Calculated properties

Task: estimate the r2SCAN+rVV10 result for TaBSe (R-3m) (remark: metallic, and in good metals electrons carry most of the heat).
Answer: bulk over shear modulus 1.50, longitudinal sound speed 3.87 km/s, transverse sound speed 2.30 km/s, mean sound speed 2.55 km/s, Debye temperature 307 K and minimum lattice thermal conductivity 0.77 W/(m K)

Task: estimate the r2SCAN+rVV10 result for alpha-SnS.
Answer: bulk over shear modulus 1.43, longitudinal sound speed 3.55 km/s, transverse sound speed 2.13 km/s, mean sound speed 2.36 km/s, Debye temperature 242 K and minimum lattice thermal conductivity 0.52 W/(m K)
Measurements on SnS (Pnma) find a longitudinal speed of sound of 3715 m/s, or 3.715 km/s (ultrasonic pulse echo), a transverse speed of sound of 1701 m/s (ultrasonic pulse echo) and a Debye temperature of 300 K (orthorhombic layer, calorimetric, three-dimensional Debye fit over narrow temperature range).

Q: What does r2SCAN+rVV10 give for ordered Y3PTe1.5Se0.5 (C2/m) (remark: metallic, and in good metals electrons carry most of the heat)?
A: The bulk over shear modulus is 1.59, the longitudinal sound speed is 4.99 km/s, the transverse sound speed is 2.92 km/s, the mean sound speed is 3.24 km/s, the Debye temperature is 326 K and the minimum lattice thermal conductivity is 0.69 W/(m K).

Q: What does r²SCAN give for Nb6W5Mo (Immm) (remark: metallic, and in good metals electrons carry most of the heat)?
A: The bulk over shear modulus is 3.11, the longitudinal sound speed is 5.15 km/s, the transverse sound speed is 2.45 km/s, the mean sound speed is 2.75 km/s, the Debye temperature is 320 K and the minimum lattice thermal conductivity is 0.85 W/(m K).

Q: What does r²SCAN give for ordered Sr0.5Ca0.5SO4 (P-3m1)?
A: The bulk over shear modulus is 2.41, the longitudinal sound speed is 5.77 km/s, the transverse sound speed is 2.98 km/s, the mean sound speed is 3.34 km/s, the Debye temperature is 404 K and the minimum lattice thermal conductivity is 1.1 W/(m K).

Task: estimate the r²SCAN result for Ca3Pd2Pt (P4/mmm) (remark: metallic, and in good metals electrons carry most of the heat).
Answer: bulk over shear modulus 2.59, longitudinal sound speed 3.83 km/s, transverse sound speed 1.93 km/s, mean sound speed 2.17 km/s, Debye temperature 233 K and minimum lattice thermal conductivity 0.56 W/(m K)

Task: estimate the r²SCAN result for Ag3RhF6 (P21/c).
Answer: bulk over shear modulus 7.24, longitudinal sound speed 3.33 km/s, transverse sound speed 1.14 km/s, mean sound speed 1.29 km/s, Debye temperature 160 K and minimum lattice thermal conductivity 0.54 W/(m K)

Q: What does r²SCAN give for Ca4Zn2N (I41/amd) (remark: metallic, and in good metals electrons carry most of the heat)?
A: The bulk over shear modulus is 1.62, the longitudinal sound speed is 5.04 km/s, the transverse sound speed is 2.93 km/s, the mean sound speed is 3.25 km/s, the Debye temperature is 337 K and the minimum lattice thermal conductivity is 0.74 W/(m K).